{"compound": "RbKTcCl₆", "space_group": "P3̄1c", "method": "r2SCAN+rVV10", "electron density of states mass [m_e]": 11, "effective density of conduction states at 300 K [per cm³]": 8.5e+20, "distance to the next conduction band of its spin [eV]": 0.00, "hole mass [m_e]": 20, "hole density of states mass [m_e]": 9.8, "effective density of valence states at 300 K [per cm³]": 7.7e+20}
{"compound": "K₂Y₂HfSe₆", "space_group": "C2/m", "method": "r2SCAN+rVV10", "electron density of states mass [m_e]": 0.99, "effective density of conduction states at 300 K [per cm³]": 2.5e+19, "distance to the next conduction band [eV]": 0.34, "hole mass [m_e]": 0.66, "hole density of states mass [m_e]": 1.3, "effective density of valence states at 300 K [per cm³]": 3.7e+19}
{"compound": "C₄H₁₁BBrF₄N", "space_group": "P2₁/m", "method": "r2SCAN+rVV10", "electron density of states mass [m_e]": 4.3, "effective density of conduction states at 300 K [per cm³]": 2.2e+20, "distance to the next conduction band [eV]": 0.05, "hole mass [m_e]": 3.4, "hole density of states mass [m_e]": 8.4, "effective density of valence states at 300 K [per cm³]": 6.1e+20}
{"compound": "La4NiO8", "space_group": "Cmmm", "method": "r2SCAN+U", "electron density of states mass [m_e]": 3.5, "effective density of conduction states at 300 K [per cm³]": 1.6e+20, "distance to the next conduction band [eV]": 1.31, "hole mass [m_e]": 5.0, "hole density of states mass [m_e]": 8.7, "effective density of valence states at 300 K [per cm³]": 6.4e+20}
{"compound": "La₂BiH₃", "space_group": "C2/m", "method": "DFT (r2SCAN)", "electron density of states mass [m_e]": 1.0, "effective density of conduction states at 300 K [per cm³]": 2.7e+19, "distance to the next conduction band [eV]": 0.48, "hole mass [m_e]": 0.58, "hole density of states mass [m_e]": 0.92, "effective density of valence states at 300 K [per cm³]": 2.2e+19}
{"compound": "SbF₃ (antimony trifluoride)", "space_group": "C2/m", "method": "r2SCAN+rVV10", "electron density of states mass [m_e]": 1.2, "effective density of conduction states at 300 K [per cm³]": 3.2e+19, "distance to the next conduction band [eV]": 1.22, "hole mass [m_e]": 3.6, "hole density of states mass [m_e]": 5.4, "effective density of valence states at 300 K [per cm³]": 3.1e+20}
{"compound": "LiSeF5", "space_group": "Cc", "method": "DFT (r2SCAN)", "electron density of states mass [m_e]": 7.4, "effective density of conduction states at 300 K [per cm³]": 5e+20, "distance to the next conduction band [eV]": 0.34, "hole mass [m_e]": 10, "hole density of states mass [m_e]": 18, "effective density of valence states at 300 K [per cm³]": 1.9e+21}
{"compound": "C₃₀H₁₆Cl₂CuN₄O₄", "space_group": "P1̄", "method": "r2SCAN+rVV10", "electron density of states mass [m_e]": 8.5, "effective density of conduction states at 300 K [per cm³]": 6.2e+20, "distance to the next conduction band of its spin [eV]": 0.00, "distance to the conduction bottom of the other spin [eV]": 0.01, "hole mass [m_e]": 21, "hole density of states mass [m_e]": 6.4}
{"compound": "FeIn₂Se₄ (iron indium selenide)", "space_group": "I4̄2m", "method": "r2SCAN+rVV10", "electron density of states mass [m_e]": 0.26, "effective density of conduction states at 300 K [per cm³]": 3.3e+18, "distance to the next conduction band of its spin [eV]": 0.74, "hole mass [m_e]": 4.9, "hole density of states mass [m_e]": 7.2, "effective density of valence states at 300 K [per cm³]": 4.9e+20}
{"compound": "strontium fluorapatite (Sr₅(PO₄)₃F)", "method": "DFT (r2SCAN)", "electron density of states mass [m_e]": 0.49, "effective density of conduction states at 300 K [per cm³]": 8.6e+18, "distance to the next conduction band [eV]": 1.15, "hole mass [m_e]": 12, "hole density of states mass [m_e]": 13, "effective density of valence states at 300 K [per cm³]": 1.2e+21}
{"compound": "C12H14Cl2N2O2", "space_group": "C2/c", "method": "r2SCAN+rVV10", "electron density of states mass [m_e]": 3.9, "effective density of conduction states at 300 K [per cm³]": 2e+20, "distance to the next conduction band [eV]": 0.00, "hole mass [m_e]": 5.0, "hole density of states mass [m_e]": 6.1, "effective density of valence states at 300 K [per cm³]": 3.8e+20}
{"compound": "C₁₈H₈BrClF₂O₃", "space_group": "P1̄", "method": "r2SCAN+rVV10", "electron density of states mass [m_e]": 3.0, "effective density of conduction states at 300 K [per cm³]": 1.3e+20, "distance to the next conduction band [eV]": 0.15, "hole mass [m_e]": 14, "hole density of states mass [m_e]": 9.5, "effective density of valence states at 300 K [per cm³]": 7.3e+20}
{"compound": "Gd4GeO8", "space_group": "Pnma", "method": "DFT (r2SCAN)", "electron density of states mass [m_e]": 0.57, "effective density of conduction states at 300 K [per cm³]": 1.1e+19, "distance to the next conduction band of its spin [eV]": 0.14, "hole mass [m_e]": 2.5, "hole density of states mass [m_e]": 7.1, "effective density of valence states at 300 K [per cm³]": 4.8e+20}
{"compound": "RbNdF₄", "space_group": "Pnma", "method": "DFT (r2SCAN)", "electron density of states mass [m_e]": 0.63, "effective density of conduction states at 300 K [per cm³]": 1.3e+19, "distance to the next conduction band [eV]": 0.05, "hole mass [m_e]": 17, "hole density of states mass [m_e]": 20, "effective density of valence states at 300 K [per cm³]": 2.3e+21}
{"compound": "BaO₂ (barium peroxide)", "space_group": "P2₁/c", "method": "DFT (r2SCAN)", "electron density of states mass [m_e]": 4.6, "effective density of conduction states at 300 K [per cm³]": 2.5e+20, "distance to the next conduction band [eV]": 0.00, "hole mass [m_e]": 7.5, "hole density of states mass [m_e]": 7.6, "effective density of valence states at 300 K [per cm³]": 5.3e+20}
{"compound": "K₂MgUS₄", "space_group": "P2/m", "method": "r2SCAN+rVV10", "electron density of states mass [m_e]": 2.8, "effective density of conduction states at 300 K [per cm³]": 1.2e+20, "distance to the next conduction band of its spin [eV]": 0.16, "distance to the conduction bottom of the other spin [eV]": 0.85, "hole mass [m_e]": 1.7, "hole density of states mass [m_e]": 3.1}
{"compound": "K3PmTm2O6", "space_group": "C2/m", "method": "DFT (r2SCAN)", "electron density of states mass [m_e]": 1.4, "effective density of conduction states at 300 K [per cm³]": 4.1e+19, "distance to the next conduction band [eV]": 0.75}
{"compound": "KNa4I5", "space_group": "Immm", "method": "r2SCAN+rVV10", "electron density of states mass [m_e]": 0.30, "effective density of conduction states at 300 K [per cm³]": 4e+18, "distance to the next conduction band [eV]": 1.12, "hole mass [m_e]": 2.0, "hole density of states mass [m_e]": 3.0, "effective density of valence states at 300 K [per cm³]": 1.3e+20}
{"compound": "Zn₂SnSe₄", "space_group": "I4̄2m", "method": "r2SCAN+rVV10", "electron density of states mass [m_e]": 0.19, "effective density of conduction states at 300 K [per cm³]": 2e+18, "distance to the next conduction band [eV]": 1.34, "hole mass [m_e]": 0.75, "hole density of states mass [m_e]": 1.5, "effective density of valence states at 300 K [per cm³]": 4.7e+19}
{"compound": "SrPaMoO₆", "space_group": "P3̄1c", "method": "DFT (r2SCAN)", "electron density of states mass [m_e]": 2.3, "effective density of conduction states at 300 K [per cm³]": 8.5e+19, "distance to the next conduction band of its spin [eV]": 0.00, "distance to the conduction bottom of the other spin [eV]": 0.37, "hole mass [m_e]": 15, "hole density of states mass [m_e]": 13}
{"compound": "Cu3PSe3S", "space_group": "Cm", "method": "DFT (r2SCAN)", "electron density of states mass [m_e]": 0.43, "effective density of conduction states at 300 K [per cm³]": 7e+18, "distance to the next conduction band [eV]": 0.83, "hole mass [m_e]": 0.56, "hole density of states mass [m_e]": 1.2, "effective density of valence states at 300 K [per cm³]": 3.2e+19}
{"compound": "TlHg₂InCl₄", "space_group": "P1", "method": "r2SCAN+rVV10", "electron density of states mass [m_e]": 1.5, "effective density of conduction states at 300 K [per cm³]": 4.6e+19, "distance to the next conduction band [eV]": 0.79, "hole mass [m_e]": 0.57, "hole density of states mass [m_e]": 0.87, "effective density of valence states at 300 K [per cm³]": 2e+19}
{"compound": "CaHgF₅", "space_group": "C2/c", "method": "DFT (r2SCAN)", "electron density of states mass [m_e]": 8.2, "effective density of conduction states at 300 K [per cm³]": 5.9e+20, "distance to the next conduction band of its spin [eV]": 0.00, "hole mass [m_e]": 3.6, "hole density of states mass [m_e]": 7.6, "effective density of valence states at 300 K [per cm³]": 5.2e+20}
{"compound": "C₁₆H₂₀O₃", "space_group": "P1̄", "method": "r2SCAN+rVV10", "electron density of states mass [m_e]": 6.5, "effective density of conduction states at 300 K [per cm³]": 4.2e+20, "distance to the next conduction band [eV]": 0.28, "hole mass [m_e]": 4.7, "hole density of states mass [m_e]": 4.0, "effective density of valence states at 300 K [per cm³]": 2e+20}
{"compound": "CaCoOsO₆", "space_group": "P312", "method": "r2SCAN+U", "electron density of states mass [m_e]": 11, "effective density of conduction states at 300 K [per cm³]": 9.1e+20, "distance to the next conduction band of its spin [eV]": 0.05, "hole mass [m_e]": 9.8, "hole density of states mass [m_e]": 8.8, "effective density of valence states at 300 K [per cm³]": 6.6e+20}
{"compound": "double perovskite Sr₂CaUO₆", "method": "DFT (r2SCAN)", "electron density of states mass [m_e]": 34, "effective density of conduction states at 300 K [per cm³]": 5e+21, "distance to the next conduction band [eV]": 0.00, "hole mass [m_e]": 3.2, "hole density of states mass [m_e]": 4.4, "effective density of valence states at 300 K [per cm³]": 2.3e+20}
{"compound": "CsHgRuBr₆", "space_group": "C2", "method": "r2SCAN+rVV10", "electron density of states mass [m_e]": 10, "effective density of conduction states at 300 K [per cm³]": 8.3e+20, "distance to the next conduction band of its spin [eV]": 1.31, "distance to the conduction bottom of the other spin [eV]": 1.26, "hole mass [m_e]": 5.4, "hole density of states mass [m_e]": 4.0}
{"compound": "MnSc₂SnO₆", "space_group": "R3", "method": "r2SCAN+U", "electron density of states mass [m_e]": 0.53, "effective density of conduction states at 300 K [per cm³]": 9.6e+18, "distance to the next conduction band of its spin [eV]": 0.94, "hole mass [m_e]": 7.6, "hole density of states mass [m_e]": 8.1, "effective density of valence states at 300 K [per cm³]": 5.8e+20}
{"compound": "AgC₂N₅", "space_group": "P2₁/c", "method": "DFT (r2SCAN)", "electron density of states mass [m_e]": 12, "effective density of conduction states at 300 K [per cm³]": 1.1e+21, "distance to the next conduction band [eV]": 0.00, "hole mass [m_e]": 6.9, "hole density of states mass [m_e]": 15, "effective density of valence states at 300 K [per cm³]": 1.4e+21}
{"compound": "Li₂GeMoN₄", "space_group": "I4̄", "method": "DFT (r2SCAN)", "electron density of states mass [m_e]": 0.64, "effective density of conduction states at 300 K [per cm³]": 1.3e+19, "distance to the next conduction band [eV]": 1.45, "hole mass [m_e]": 2.3, "hole density of states mass [m_e]": 7.0, "effective density of valence states at 300 K [per cm³]": 4.6e+20}
{"compound": "Ca2HgAs2", "space_group": "Cmc21", "method": "r2SCAN+rVV10", "electron density of states mass [m_e]": 0.13, "effective density of conduction states at 300 K [per cm³]": 1.2e+18, "distance to the next conduction band [eV]": 0.35, "hole mass [m_e]": 0.31, "hole density of states mass [m_e]": 0.41, "effective density of valence states at 300 K [per cm³]": 6.5e+18}
{"compound": "Li3MnSbO6", "space_group": "C2", "method": "r2SCAN+U", "electron density of states mass [m_e]": 7.6, "effective density of conduction states at 300 K [per cm³]": 5.2e+20, "distance to the next conduction band of its spin [eV]": 0.13, "hole mass [m_e]": 5.9, "hole density of states mass [m_e]": 14, "effective density of valence states at 300 K [per cm³]": 1.3e+21}